Simulation summary

1. triclinic C8H10BrNO [P-1]: r2SCAN+rVV10 O-site Vzz -17.3 ×10²¹ V/m², O quadrupolar asymmetry parameter ηQ 0.13, magnitude of the O quadrupole coupling constant 10.7 MHz, highest NQR transition frequency for O 3.20 MHz, N-site Vzz 2.42 ×10²¹ V/m², N quadrupolar asymmetry parameter ηQ 0.08
2. orthorhombic ScHf2Co4Si4 [Immm]: r²SCAN Sc-site Vzz -1.19 ×10²¹ V/m², Sc quadrupolar asymmetry parameter ηQ 0.68, magnitude of the Sc quadrupole coupling constant 6.35 MHz, highest NQR transition frequency for Sc 1.29 MHz, Hf-site Vzz -9.00 ×10²¹ V/m², Hf quadrupolar asymmetry parameter ηQ 0.95
3. tetragonal Mg8Ru [I4/mmm]: r²SCAN Ru-site Vzz -0.36 ×10²¹ V/m², Ru quadrupolar asymmetry parameter ηQ 0.00, magnitude of the Ru quadrupole coupling constant 3.97 MHz, highest NQR transition frequency for Ru 1.19 MHz
4. monoclinic Y4CuSe2S [P2/m]: r²SCAN Cu-site Vzz -4.24 ×10²¹ V/m², Cu quadrupolar asymmetry parameter ηQ 0.93, magnitude of the Cu quadrupole coupling constant 22.6 MHz, highest NQR transition frequency for Cu 12.8 MHz, S-site Vzz -1.13 ×10²¹ V/m², S quadrupolar asymmetry parameter ηQ 0.78